formula	space group	functional	volume of the conventional unit cell [Å³]	number of atoms in the cell
ordered GaSb0.25As0.75	No. 215	PBE	202.2	8